{"formula": "SrGd2O4", "sg": "Pnma", "xc": "hybrid DFT (HSE06)", "phonon mean-free-path at a normalised accumulated thermal conductivity of 0.5 at 300 K (Peierls–Boltzmann equation, HSE06) [nm]": 10.0, "Γ_4ph/Γ_total of heat-carrying modes (300 K, BTE, HSE06) [%]": 17.9}